Zn2(CO3)S in Pna21 was studied in r²SCAN+rVV10, where its magnetic moment equals 0.00 μ_B/atom.